Calculated properties

PET-MAD-S 1.6 (machine-learned potential) run on CdPb2S4Sn (space group Imm2, No. 44) finished: unit cell volume (32 atoms) = 792.7 Å³
DFT-r2SCAN run on Cu4NiAgAl6 (space group I4/mmm) finished: unit cell volume = 317.7 Å³, number of formula units Z = 2
SevenNet-0 (machine-learned potential) run on MgO6Zn5 (space group P31m, No. 157) finished: unit cell volume (Z = 1) = 148.6 Å³
WC run on BaO6SnZr2 (space group Pmm2, No. 25) finished: unit cell volume = 145.5 Å³, number of atoms in the cell = 10, volume per atom = 14.55 Å³
DFT-r2SCAN run on AgNaO4P (space group Pccm, No. 49) finished: unit cell volume (14 atoms) = 210.3 Å³
DFT-PBEsol run on La2Mn2O5 (space group Pbam, No. 55) finished: unit cell volume (18 atoms) = 220.0 Å³, volume per atom = 12.22 Å³
PET-OMAD-S (machine-learned potential) run on Br4Cl2PdRb2 (space group I4/mmm, No. 139) finished: unit cell volume = 528.5 Å³, number of formula units Z = 2
PET-OMAD-S (machine-learned potential) run on AsGaInSb (space group P3m1, No. 156) finished: unit cell volume (12 atoms) = 340.9 Å³